compound & symmetry & case & method & conduction-band effective mass [m_0] & experiment \\
\hline
SiC & P3m1 & (10$\bar{1}$0) in-plane biaxial strain of -3% & GGA-PBE & 0.36 & unstrained SiC (α, P63mc): electron mass = 0.6 m_e (averaged effective mass) \\